{"formula": "K₂TlBiF₆", "sg": "R3, No. 146", "xc": "r²SCAN", "Bi 6s electron count per atom (filled states)": 1.8, "occupied Bi 6s band centre relative to the VBM [eV]": -7.71, "Bi 6p electron count per atom (filled states)": 1.0, "occupied Bi 6p band centre relative to the VBM [eV]": -4.13, "F 2p electron count per atom (filled states)": 5.7, "occupied F 2p band centre relative to the VBM [eV]": -2.85}
{"formula": "HfNiIr", "sg": "Cmcm, No. 63", "xc": "r²SCAN", "Hf 5d electron count per atom (filled states)": 3.1, "centre of gravity of the occupied Hf 5d states with respect to the Fermi energy [eV]": -3.30, "Ni 3d electron count per atom (filled states)": 8.8, "centre of gravity of the occupied Ni 3d states with respect to the Fermi energy [eV]": -1.93, "Ir 5d electron count per atom (filled states)": 8.0, "centre of gravity of the occupied Ir 5d states with respect to the Fermi energy [eV]": -3.20}
{"formula": "BaAu2In5", "sg": "C2/m", "xc": "r²SCAN", "In 5p electron count per atom (filled states)": 2.2, "centre of gravity of the occupied In 5p states with respect to the Fermi energy [eV]": -3.44}
{"formula": "Co₃OF₅", "sg": "P2₁, No. 4", "xc": "r²SCAN+U", "Co 3d electron count per atom (filled states)": 7.0, "occupied Co 3d band centre relative to the VBM [eV]": -2.98, "O 2p electron count per atom (filled states)": 5.0, "occupied O 2p band centre relative to the VBM [eV]": -2.75, "F 2p electron count per atom (filled states)": 5.7, "occupied F 2p band centre relative to the VBM [eV]": -4.46}
{"formula": "Tl₂ZnNp₃O₁₂", "sg": "P1̄, No. 2", "xc": "r²SCAN+U", "Tl 6s electron count per atom (filled states)": 1.9, "occupied Tl 6s band centre relative to the VBM [eV]": -3.17, "Tl 6p electron count per atom (filled states)": 0.4, "occupied Tl 6p band centre relative to the VBM [eV]": -2.72, "Zn 3d electron count per atom (filled states)": 9.9, "occupied Zn 3d band centre relative to the VBM [eV]": -4.59}
{"formula": "ScMnIn₅", "sg": "P4/mmm, No. 123", "xc": "r²SCAN", "Sc 3d electron count per atom (filled states)": 2.0, "centre of gravity of the occupied Sc 3d states with respect to the Fermi energy [eV]": -1.85, "Mn 3d electron count per atom (filled states)": 5.7, "centre of gravity of the occupied Mn 3d states with respect to the Fermi energy [eV]": -2.90, "In 5s electron count per atom (filled states)": 1.2, "centre of gravity of the occupied In 5s states with respect to the Fermi energy [eV]": -5.78}
{"formula": "C₂₄H₂₂N₄O₈S₂", "sg": "P1̄, No. 2", "xc": "r²SCAN+rVV10", "C 2p electron count per atom (filled states)": 2.7, "occupied C 2p band centre relative to the VBM [eV]": -4.65, "H 1s electron count per atom (filled states)": 0.6, "occupied H 1s band centre relative to the VBM [eV]": -5.81, "O 2p electron count per atom (filled states)": 4.8, "occupied O 2p band centre relative to the VBM [eV]": -2.83}
{"formula": "Zr5Pb3Si", "sg": "P63/mcm", "xc": "r²SCAN", "Zr 4d electron count per atom (filled states)": 3.1, "centre of gravity of the occupied Zr 4d states with respect to the Fermi energy [eV]": -1.76, "Pb 6s electron count per atom (filled states)": 1.4, "centre of gravity of the occupied Pb 6s states with respect to the Fermi energy [eV]": -9.14, "Pb 6p electron count per atom (filled states)": 2.9, "centre of gravity of the occupied Pb 6p states with respect to the Fermi energy [eV]": -2.58}
{"formula": "Ru₂Zn₃Sn₂", "sg": "Pnma, No. 62", "xc": "r²SCAN", "Sn 5p electron count per atom (filled states)": 2.9, "centre of gravity of the occupied Sn 5p states with respect to the Fermi energy [eV]": -3.51}
{"formula": "Fe₃CoP₄", "sg": "Pm, No. 6", "xc": "r²SCAN", "Fe 3d electron count per atom (filled states)": 7.0, "centre of gravity of the occupied Fe 3d states with respect to the Fermi energy [eV]": -2.72, "Co 3d electron count per atom (filled states)": 8.0, "centre of gravity of the occupied Co 3d states with respect to the Fermi energy [eV]": -2.74, "P 3p electron count per atom (filled states)": 3.5, "centre of gravity of the occupied P 3p states with respect to the Fermi energy [eV]": -5.54}
{"formula": "FeNiIr4Ga2", "sg": "P4/mmm", "xc": "r²SCAN", "Ga 4s electron count per atom (filled states)": 1.2, "centre of gravity of the occupied Ga 4s states with respect to the Fermi energy [eV]": -8.30, "Ga 4p electron count per atom (filled states)": 2.4, "centre of gravity of the occupied Ga 4p states with respect to the Fermi energy [eV]": -5.02}
{"formula": "Sr2MgAl3", "sg": "R-3m", "xc": "r²SCAN", "Al 3p electron count per atom (filled states)": 2.8, "centre of gravity of the occupied Al 3p states with respect to the Fermi energy [eV]": -2.09}
{"formula": "C20H16N2O", "sg": "P-1", "xc": "r²SCAN+rVV10", "N 2p electron count per atom (filled states)": 3.6, "occupied N 2p band centre relative to the VBM [eV]": -3.42}
{"formula": "Yb (ytterbium)", "sg": "Fm3̄m, No. 225", "xc": "r²SCAN", "Yb 5d electron count per atom (filled states)": 1.5, "centre of gravity of the occupied Yb 5d states with respect to the Fermi energy [eV]": -1.24, "Yb 4f electron count per atom (filled states)": 13.8, "centre of gravity of the occupied Yb 4f states with respect to the Fermi energy [eV]": -0.38}
{"formula": "DyCrO₄ (dysprosium chromate(V))", "sg": "I4₁22, No. 98", "xc": "r²SCAN+U", "Dy 5d electron count per atom (filled states)": 1.1, "occupied Dy 5d band centre relative to the VBM [eV]": -4.68, "Cr 3d electron count per atom (filled states)": 3.9, "occupied Cr 3d band centre relative to the VBM [eV]": -4.98, "O 2p electron count per atom (filled states)": 4.8, "occupied O 2p band centre relative to the VBM [eV]": -4.08}
{"formula": "Sc₂InAl", "sg": "Cmmm, No. 65", "xc": "r²SCAN", "Sc 3d electron count per atom (filled states)": 1.9, "centre of gravity of the occupied Sc 3d states with respect to the Fermi energy [eV]": -1.52, "In 5s electron count per atom (filled states)": 1.1, "centre of gravity of the occupied In 5s states with respect to the Fermi energy [eV]": -6.14, "In 5p electron count per atom (filled states)": 2.5, "centre of gravity of the occupied In 5p states with respect to the Fermi energy [eV]": -2.68}
{"formula": "C10H10Cl2N2S2Zn", "sg": "C2/c", "xc": "r²SCAN+rVV10", "N 2p electron count per atom (filled states)": 3.6, "occupied N 2p band centre relative to the VBM [eV]": -7.21, "H 1s electron count per atom (filled states)": 0.6, "occupied H 1s band centre relative to the VBM [eV]": -6.57, "Zn 3d electron count per atom (filled states)": 10, "occupied Zn 3d band centre relative to the VBM [eV]": -5.64}
{"formula": "Sr₂La₃CuFe₄O₁₅", "sg": "R3̄m, No. 166", "xc": "r²SCAN+U", "Fe 3d electron count per atom (filled states)": 5.6, "centre of gravity of the occupied Fe 3d states with respect to the Fermi energy [eV]": -6.36, "O 2p electron count per atom (filled states)": 5.0, "centre of gravity of the occupied O 2p states with respect to the Fermi energy [eV]": -3.20}
{"formula": "Y₂RhAu₃Al₄", "sg": "P4̄m2, No. 115", "xc": "r²SCAN", "Y 4d electron count per atom (filled states)": 2.0, "centre of gravity of the occupied Y 4d states with respect to the Fermi energy [eV]": -2.41, "Rh 4d electron count per atom (filled states)": 8.5, "centre of gravity of the occupied Rh 4d states with respect to the Fermi energy [eV]": -2.63, "Au 5d electron count per atom (filled states)": 9.5, "centre of gravity of the occupied Au 5d states with respect to the Fermi energy [eV]": -5.86}
{"formula": "GdYO₂S", "sg": "P3m1, No. 156", "xc": "r²SCAN", "O 2p electron count per atom (filled states)": 4.9, "occupied O 2p band centre relative to the VBM [eV]": -2.56, "S 3p electron count per atom (filled states)": 4.8, "occupied S 3p band centre relative to the VBM [eV]": -1.46}
{"formula": "Cr2SnGeO8", "sg": "C2/m", "xc": "r²SCAN+U", "Ge 4s electron count per atom (filled states)": 0.6, "occupied Ge 4s band centre relative to the VBM [eV]": -8.50, "Ge 4p electron count per atom (filled states)": 0.9, "occupied Ge 4p band centre relative to the VBM [eV]": -5.43, "O 2p electron count per atom (filled states)": 4.9, "occupied O 2p band centre relative to the VBM [eV]": -3.43}
{"formula": "Li₂Mg₃Cl₈", "sg": "C2/m, No. 12", "xc": "r²SCAN", "Cl 3p electron count per atom (filled states)": 5.8, "occupied Cl 3p band centre relative to the VBM [eV]": -1.43}
{"formula": "Ca₃SiO₅ (C3S)", "sg": "P6₃mc, No. 186", "xc": "r²SCAN", "Si 3p electron count per atom (filled states)": 0.9, "occupied Si 3p band centre relative to the VBM [eV]": -4.97, "O 2p electron count per atom (filled states)": 5.3, "occupied O 2p band centre relative to the VBM [eV]": -3.07}
{"formula": "Mn6FeIr", "sg": "P4/mmm", "xc": "r²SCAN", "Mn 3d electron count per atom (filled states)": 5.6, "centre of gravity of the occupied Mn 3d states with respect to the Fermi energy [eV]": -3.25, "Fe 3d electron count per atom (filled states)": 6.8, "centre of gravity of the occupied Fe 3d states with respect to the Fermi energy [eV]": -2.44, "Ir 5d electron count per atom (filled states)": 8.2, "centre of gravity of the occupied Ir 5d states with respect to the Fermi energy [eV]": -3.39}
{"formula": "Y₂FeB₆", "sg": "Pbam, No. 55", "xc": "r²SCAN", "Y 4d electron count per atom (filled states)": 2.0, "centre of gravity of the occupied Y 4d states with respect to the Fermi energy [eV]": -3.98, "Fe 3d electron count per atom (filled states)": 6.8, "centre of gravity of the occupied Fe 3d states with respect to the Fermi energy [eV]": -2.11, "B 2p electron count per atom (filled states)": 2.5, "centre of gravity of the occupied B 2p states with respect to the Fermi energy [eV]": -4.24}
{"formula": "Ca₂MgSb₂", "sg": "Cmc2₁, No. 36", "xc": "r²SCAN+rVV10", "Sb 5s electron count per atom (filled states)": 1.8, "occupied Sb 5s band centre relative to the VBM [eV]": -8.86, "Sb 5p electron count per atom (filled states)": 4.9, "occupied Sb 5p band centre relative to the VBM [eV]": -1.90}
{"formula": "Ni₄Zn₃Sn", "sg": "I4/mmm, No. 139", "xc": "r²SCAN", "Sn 5p electron count per atom (filled states)": 3.5, "centre of gravity of the occupied Sn 5p states with respect to the Fermi energy [eV]": -4.55}
{"formula": "La₂Pt₄As₃P", "sg": "P4̄m2, No. 115", "xc": "r²SCAN", "As 4s electron count per atom (filled states)": 1.6, "centre of gravity of the occupied As 4s states with respect to the Fermi energy [eV]": -11.97, "As 4p electron count per atom (filled states)": 3.5, "centre of gravity of the occupied As 4p states with respect to the Fermi energy [eV]": -4.58, "P 3p electron count per atom (filled states)": 3.5, "centre of gravity of the occupied P 3p states with respect to the Fermi energy [eV]": -4.59}
{"formula": "SrBi₄Cu₃O₁₂", "sg": "Im3̄, No. 204", "xc": "r²SCAN+U", "Bi 6s electron count per atom (filled states)": 1.4, "centre of gravity of the occupied Bi 6s states with respect to the Fermi energy [eV]": -9.15, "Bi 6p electron count per atom (filled states)": 1.2, "centre of gravity of the occupied Bi 6p states with respect to the Fermi energy [eV]": -5.18, "Cu 3d electron count per atom (filled states)": 9.2, "centre of gravity of the occupied Cu 3d states with respect to the Fermi energy [eV]": -4.33}
{"formula": "Rh₆Zn₅As", "sg": "Immm, No. 71", "xc": "r²SCAN", "Rh 4d electron count per atom (filled states)": 8.6, "centre of gravity of the occupied Rh 4d states with respect to the Fermi energy [eV]": -2.38, "Zn 3d electron count per atom (filled states)": 10, "centre of gravity of the occupied Zn 3d states with respect to the Fermi energy [eV]": -7.04, "As 4s electron count per atom (filled states)": 1.5, "centre of gravity of the occupied As 4s states with respect to the Fermi energy [eV]": -12.71}
{"formula": "LiSrHoSe₃", "sg": "C2/m, No. 12", "xc": "r²SCAN+rVV10", "Ho 5d electron count per atom (filled states)": 1.9, "Se 4p electron count per atom (filled states)": 5.1, "occupied Se 4p band centre relative to the VBM [eV]": -1.83}
{"formula": "dolomite-type MgSn(BO₃)₂", "xc": "r²SCAN", "Sn 5s electron count per atom (filled states)": 0.7, "occupied Sn 5s band centre relative to the VBM [eV]": -7.00, "Sn 5p electron count per atom (filled states)": 0.9, "occupied Sn 5p band centre relative to the VBM [eV]": -4.55, "B 2p electron count per atom (filled states)": 1.0, "occupied B 2p band centre relative to the VBM [eV]": -4.36}